First-principles data

TiMn2Fe5 (space group I4/mmm), at 5 GPa / DFT (PBEsol) (remark: doubtful) / density of states within about 0.2 eV of the Fermi energy: 1.089 states/eV per atom / spin polarization around the Fermi energy: -17.71 % / max. atomic spin moment ms: 1.269 Bohr magnetons / MAE per atom (> 0 for easy axis): 0.068 meV per atom / E_MCA/V (easy axis positive): 1.018 MJ/m³ / element-resolved orbital moment for the most magnetic element: 0.039 Bohr magnetons
Ba2Ga3Ge5 (space group #115) / r2SCAN meta-GGA / unscreened free-electron (Drude) plasma energy: 5.51 eV / minimum unscreened plasma energy over polarizations: 1.09 eV / ħω of the lowest plasmon: 12.11 eV / opaque-surface solar absorptance α_sol: 37 % / visible transmittance T_vis at a film thickness of 10 nm: 19 % / width of the hyperbolic region: 0.63 eV
ZrSiTe (space group #129), mobile holes (h⁺) / r2SCAN + spin-orbit coupling (remark: The undoped crystal's own electrons and holes change the coefficient by 10 μV/K or more up to 10²¹ per cm³ at 300 K, up to 10²¹ at 600 K and up to 10²¹ at 900 K, and the second set's often at heavier doping and lower temperature too. Those values, of which some even have their sign reversed, hang on the overlap, and on giving electrons and holes the same relaxation time. r2SCAN can close a real gap. HSE06 gives these bands no gap) / S at carrier concentration 1e+18 cm⁻³ and T = 900 K: -8 μV K⁻¹ / S at carrier concentration 1e+19 cm⁻³ and T = 900 K: -8 μV K⁻¹ / S at carrier concentration 1e+20 cm⁻³ and T = 900 K: -8 μV K⁻¹
Ba2UZnO6 (space group Fm-3m), neutral O vacancy, 40-atom cell / DFT (PBEsol) / calculated width of the largest electronic gap close to EF: 1.562 eV / calculated energy gap between occupied and unoccupied states: 0.000 eV